Q: What does r2SCAN+U give for NiFe3Cr2(PO4)6 (space group No. 1)?
A: The electrons per atom (filled shells, P 3p) is 1.0, the band centre from the valence band top (filled shells, P 3p) is -5.28 eV, the electrons per atom (filled shells, O 2p) is 5.1 and the band centre from the valence band top (filled shells, O 2p) is -3.08 eV.

Task: estimate the r2SCAN+U result for Cu2UO2(PO4)2 (space group No. 12).
Answer: electrons per atom (filled shells, P 3p) 1.0, band centre from the valence band top (filled shells, P 3p) -5.12 eV, electrons per atom (filled shells, O 2p) 4.9 and band centre from the valence band top (filled shells, O 2p) -2.80 eV

Task: estimate the r2SCAN result for Ca4PrO(BO3)3 (space group No. 8).
Answer: electrons per atom (filled shells, Pr 5d) 1.2, band centre from the valence band top (filled shells, Pr 5d) -2.24 eV, electrons per atom (filled shells, B 2p) 1.1, band centre from the valence band top (filled shells, B 2p) -4.14 eV, electrons per atom (filled shells, O 2p) 5.1 and band centre from the valence band top (filled shells, O 2p) -2.30 eV

Task: estimate the r2SCAN result for V5CAs3 (space group No. 193).
Answer: electrons per atom (filled shells, As 4p) 3.7 and band centre from the Fermi level (filled shells, As 4p) -5.09 eV

Q: What does r2SCAN give for TiWAs4 (space group No. 8)?
A: The electrons per atom (filled shells, Ti 3d) is 3.0, the band centre from the Fermi level (filled shells, Ti 3d) is -2.08 eV, the electrons per atom (filled shells, W 5d) is 5.1, the band centre from the Fermi level (filled shells, W 5d) is -3.20 eV, the electrons per atom (filled shells, As 4s) is 1.6 and the band centre from the Fermi level (filled shells, As 4s) is -11.28 eV.

Q: What does r2SCAN+rVV10 give for La4GeTe2Se (space group P2/m)?
A: The electrons per atom (filled shells, La 5d) is 2.1, the band centre from the Fermi level (filled shells, La 5d) is -2.79 eV, the electrons per atom (filled shells, La 4f) is 0.2, the band centre from the Fermi level (filled shells, La 4f) is -2.08 eV, the electrons per atom (filled shells, Ge 4s) is 1.3 and the band centre from the Fermi level (filled shells, Ge 4s) is -7.78 eV.

Task: estimate the r2SCAN+rVV10 result for CsAuPSe2S (space group No. 12).
Answer: electrons per atom (filled shells, Cs 5p) 6.0, band centre from the valence band top (filled shells, Cs 5p) -7.67 eV, electrons per atom (filled shells, Au 5d) 9.6, band centre from the valence band top (filled shells, Au 5d) -3.04 eV, electrons per atom (filled shells, P 3p) 3.0 and electrons per atom (filled shells, Se 4p) 4.5

Q: What does r2SCAN give for Zr6MnTe2 (space group No. 189)?
A: The electrons per atom (filled shells, Zr 4d) is 3.2, the band centre from the Fermi level (filled shells, Zr 4d) is -1.79 eV, the electrons per atom (filled shells, Mn 3d) is 5.7, the band centre from the Fermi level (filled shells, Mn 3d) is -2.42 eV, the electrons per atom (filled shells, Te 5s) is 1.6 and the band centre from the Fermi level (filled shells, Te 5s) is -13.15 eV.

Task: estimate the r2SCAN result for LaSc2Ag (space group No. 99).
Answer: electrons per atom (filled shells, Ag 4d) 9.7 and band centre from the Fermi level (filled shells, Ag 4d) -5.19 eV

Task: estimate the r2SCAN result for Dy3InS6 (space group No. 58).
Answer: electrons per atom (filled shells, Dy 5d) 1.8, electrons per atom (filled shells, In 5s) 0.9, band centre from the valence band top (filled shells, In 5s) -6.29 eV, electrons per atom (filled shells, In 5p) 1.6, electrons per atom (filled shells, S 3p) 4.7 and band centre from the valence band top (filled shells, S 3p) -2.33 eV

Q: What does r2SCAN give for Ca2ZrTiO6 (space group P21/c)?
A: The electrons per atom (filled shells, Zr 4d) is 1.8, the band centre from the valence band top (filled shells, Zr 4d) is -2.75 eV, the electrons per atom (filled shells, Ti 3d) is 1.9, the band centre from the valence band top (filled shells, Ti 3d) is -2.78 eV, the electrons per atom (filled shells, O 2p) is 5.1 and the band centre from the valence band top (filled shells, O 2p) is -1.68 eV.

Q: What does r2SCAN give for MoRu6Al5 (space group No. 71)?
A: The electrons per atom (filled shells, Mo 4d) is 4.8, the band centre from the Fermi level (filled shells, Mo 4d) is -3.69 eV, the electrons per atom (filled shells, Ru 4d) is 7.5, the band centre from the Fermi level (filled shells, Ru 4d) is -2.36 eV, the electrons per atom (filled shells, Al 3p) is 2.0 and the band centre from the Fermi level (filled shells, Al 3p) is -3.71 eV.